First-principles data

Task: estimate the r²SCAN result for MgLi2SiSe4 (Pmn21).
Answer: electron DOS effective mass 0.73 m_0, Nc at room temperature 1.6e+19 per cm³, energy separation between the two lowest conduction bands 0.07 eV, effective mass (holes) 1.4 m_0, mh* (DOS) 3.4 m_0 and effective DOS Nv (T = 300 K) 1.6e+20 per cm³

Q: What does r²SCAN give for Gd2H4Se (R-3m)?
A: The electron DOS effective mass is 4.4 m_0, the Nc at room temperature is 2.3e+20 per cm³, the splitting between the lowest CB and the next like-spin CB is 0.02 eV, the effective mass (holes) is 0.27 m_0, the mh* (DOS) is 0.42 m_0 and the effective DOS Nv (T = 300 K) is 6.9e+18 per cm³.